Simulation summary

r2SCAN run on monoclinic La2Ni2Sn intermetallic in C2/c, no. 15 finished: real part of the dielectric constant at a wavelength of 633 nm = 2.4, optical dielectric constant (imaginary part, 633 nm) = 22
r2SCAN+rVV10 shifted to the HSE06 gap run on orthorhombic BaZnCl4 (barium zinc chloride) in Pbcn, no. 60 finished: direct-transition absorption onset at α = 1 × 10⁴ cm⁻¹ = 6.31 eV, computed onset energy in excess of the band gap Eg = 0.06 eV, direct-transition absorption onset at α = 10 × 10⁴ cm⁻¹ = 6.79 eV, 589 nm absorption coefficient due to k-conserving transitions = 0.00 per μm, ideal PCE at 0.5 μm absorber thickness (direct transitions only) = 0.0 %
DD-RSH-CAM run on tetragonal Ba4In2Te2Se5 in P4/mbm, no. 127, tellurium vacancy (remark: further charges may be stable) finished: ε(2+/0) − Ev = 0.94 eV, Ec − ε(2+/0) = 2.14 eV, ε(0/-) − Ev = 2.34 eV, Ec − ε(0/-) = 0.74 eV, ε(-/2-) − Ev = 2.35 eV, Ec − ε(-/2-) = 0.73 eV
r2SCAN run on NaGaGe2O6 in C2/c finished: clamped-ion dielectric permittivity ε(∞) = 3.29, ionic dielectric constant = 5.76, refr. index = 1.81, double refraction = 0.019, below-bandgap Fresnel reflectance = 0.084, electronic polarisability = 11.8 Å³ per formula unit
r2SCAN run on c-In2O3, magnesium at the indium position next to an indium vacancy (remark: Mg_In–v_In(-4) may not be converged) finished: binding energy (positive = bound) for Mg_In′ + V_In′′′ → (Mg_In–V_In)′′′′ = -1.06 eV
r2SCAN run on tetragonal TaNb2W5 intermetallic in I4/mmm, no. 139 finished: N(EF) including spin-orbit coupling = 0.40 per eV per atom, atomization energy per atom with SOC = 7.34 eV/atom
r2SCAN run on CuAu-ordered Ga2SbAs in P-4m2 finished: valence band edge slope dE_v/dT at room temperature with fixed lattice parameters = 0.11 meV/K, ZPR_v at fixed lattice constants = 14 meV, VBM renormalization at room temperature without thermal expansion = 39 meV
r2SCAN run on orthorhombic Ba3Ca2 intermetallic in Cmcm, no. 63 finished: spontaneous magnetization = 0.003 T, spin polarization at EF = 17 %
r2SCAN run on monoclinic ScP5 (scandium phosphide) in P21/m, no. 11 finished: G-modulus = 52.9 GPa, modulus of elasticity in tension = 128 GPa, Poisson's ratio = 0.21, density = 2.95 g cm⁻³, bulk modulus = 71.5 GPa, AU = 0.28
HSE06 run on monoclinic KAgZn3S3O in Cm, no. 8 finished: ΔHf = -0.89 eV/atom
r2SCAN+rVV10 shifted to the HSE06 gap run on triclinic C16H10Br12 in P-1, no. 2 finished: static refractive index n(0) = 1.92, clamped-ion dielectric permittivity ε(∞) = 3.69, RI at 589 nm = 2.00, birefringence in the long-wavelength limit = 0.209, Δn at 589 nm = 0.278, Abbe coefficient = 14
r2SCAN run on Zr2O in Pnnm finished: ΔHf = -1.96 eV/atom